According to HSE (25% exact exchange in Si, 33% in Ge), Ga-doped Si (10^20.5 cm⁻³) grown at 1200 °C has an acceptor ionisation energy of 0.0513 eV.
According to HSE (33% exact exchange) with charged-cell correction, SnS grown at 400 °C (anion share 1) with Na at a doping level of 10^19.7 cm⁻³ has an acceptor ionisation energy of 0.00140 eV.
At the VASP (PBEsol) level, Be-doped diamond (C) grown at 1700 °C with a dopant concentration of 10^19.3 cm⁻³ shows an acceptor ionisation energy of 0.874 eV.
At the HSE (33% exact exchange) with PBEsol spin-orbit shift level, ZnTe incorporating 10% CdTe and 10^19 phosphorus atoms per cm³, grown at 950 °C with anion share 0.15 under a hydrogen pressure of 10^0 bar and subsequently heat-treated at 400 °C shows an acceptor ionisation energy of 0.0452 eV.
At the HSE (33% exact exchange) with charged-cell correction level, ZnO grown at 1300 °C (anion share 1) with Li at a doping level of 10^20.6 cm⁻³ shows an acceptor ionisation energy of 0.499 eV.
According to HSE (25% exact exchange in Si, 33% in Ge), Ge, doped with 10^20.1 cm⁻³ Ga, grown at 650 °C has an acceptor ionisation energy of 0.00983 eV.
According to VASP (PBEsol with hybrid band edges), MoS2 grown at 675 °C (anion share 1) with Ti at a doping level of 10^15.7 cm⁻³ has an acceptor ionisation energy of 0.361 eV and a solute supersaturation Δμ of -0.330 eV.
At the DFT code (r²SCAN) level, CuAlS2 grown at 925 °C (anion share 1, Cu share 1) with Be at a doping level of 10^16.5 cm⁻³ shows an acceptor ionisation energy of 0.215 eV and a solute supersaturation Δμ of -1.13 eV.
According to our DFT code (r²SCAN), Mg-doped 4H-SiC (10^17 cm⁻³) grown at 1950 °C with an anion share of 1 has an acceptor ionisation energy of 0.268 eV and a solute supersaturation Δμ of -0.190 eV.
At the DFT code (r²SCAN) level, Ga2O3, doped with 10^16 cm⁻³ Ca, grown at 750 °C with anion share 1 and 10^0 bar of hydrogen, annealed at 750 °C (remark: hydrogen from H2 or its compound with the anion, whichever gives it the lower chemical potential) shows an acceptor ionisation energy of 0.385 eV.
According to HSE (33% exact exchange), SnSe grown at 700 °C (anion share 1) with Na at a doping level of 10^19.9 cm⁻³ has an acceptor ionisation energy of 0.00300 eV.
According to VASP (PBEsol with hybrid band edges), CuScO2, doped with 10^17.5 cm⁻³ Mg, grown at 550 °C with anion share 0.55 and copper share 1 has an acceptor ionisation energy of 0.256 eV.
According to HSE (33% exact exchange) with charged-cell correction, GaP grown at 800 °C (anion share 0.5) with Mg at a doping level of 10^16.9 cm⁻³ has an acceptor ionisation energy of 0.0392 eV.
At the HSE (33% exact exchange) level, AlN–4% GaN solid solution with 10^16 cm⁻³ Mg doping, grown at 1150 °C (anion share 1) shows an acceptor ionisation energy of 0.891 eV.
At the VASP (PBEsol with hybrid band edges) level, Cu2O grown at 1100 °C (anion share 1) with Na at a doping level of 10^15 cm⁻³ shows an acceptor ionisation energy of 0.145 eV.
According to VASP (PBEsol with hybrid band edges), Ga-doped 4H-SiC (10^20 cm⁻³) grown at 2200 °C with an anion share of 1 has an acceptor ionisation energy of 0.454 eV, a decimal logarithm of the solubility in atoms per cubic centimetre of 19.47 and a solute supersaturation Δμ of 0.422 eV.
At the HSE (25% exact exchange, 33% in cubic BN) level, BAs grown at 900 °C (anion share 1) with Be at a doping level of 10^18.1 cm⁻³ shows an acceptor ionisation energy of 0.0488 eV.
At the DFT code (r²SCAN) level, CuInSe2:Na (30% CuGaSe2, [Na] = 10^19 cm⁻³, growth temperature 580 °C, anion share 0.9, Cu share 0.6) shows an acceptor ionisation energy of 0.0393 eV, a decimal logarithm of the solubility in atoms per cubic centimetre of 18.85 and a solute supersaturation Δμ of 0.0254 eV.
According to HSE (33% exact exchange) with charged-cell correction, GaP incorporating 32% GaAs and 10^19.3 beryllium atoms per cm³, grown at 1000 °C with anion share 0.5 under a hydrogen pressure of 10^−1 bar and subsequently heat-treated at 550 °C has an acceptor ionisation energy of 0.0332 eV.
According to HSE06 with PBEsol spin-orbit and vibrational shifts, Cu2O doped with sodium (10^18.5 cm⁻³) and silver (10^20.5 cm⁻³) at a growth temperature of 950 °C and an anion share of 1 has an acceptor ionisation energy of 0.145 eV.
According to VASP (PBEsol), GaN incorporating 15% AlN and 10^15.3 strontium atoms per cm³, grown at 1250 °C with anion share 0.6 under a hydrogen pressure of 10^−2 bar and subsequently heat-treated at 800 °C (remark: hydrogen from H2 or its compound with the anion, whichever gives it the lower chemical potential) has an acceptor ionisation energy of 0.565 eV.
At the HSE with 33% exact exchange level, CuInSe2 grown at 850 °C (anion share 1, Cu share 1) with Zn at a doping level of 10^17.2 cm⁻³ shows an acceptor ionisation energy of 0.0386 eV.
According to HSE (33% exact exchange) with PBEsol spin-orbit shift, CuI grown at 280 °C (anion share 0.86) with Li at a doping level of 10^15.1 cm⁻³ has an acceptor ionisation energy of 0.150 eV.
At the VASP (PBEsol) level, CuGaSe2, doped with 10^15 cm⁻³ K, grown at 350 °C with anion share 1 and copper share 0.9 shows an acceptor ionisation energy of 0.0408 eV and a solute supersaturation Δμ of 0.956 eV.